DFT results

With r2SCAN+U, we obtain for CaFeInO4 (space group Cmcm) a bulk over shear modulus of 3.52, a longitudinal sound speed of 5.63 km/s, a transverse sound speed of 2.55 km/s, a mean sound speed of 2.88 km/s, a Debye temperature of 355 K and a minimum lattice thermal conductivity of 1.0 W/(m K).